Calculated properties

BaSrBe4As4 (P4/mmm) was studied in r2SCAN meta-GGA, where its volume equals 19 Å³ per atom.
CrSeCl (R3m) was studied in r2SCAN meta-GGA, where its volume equals 22 Å³ per atom.